First-principles data

We ran DFT-r2SCAN on Ta3Nb5Pt2 (Amm2) and found that its maximum first-shell Pt–neighbour separation r_max is 3.055 Å.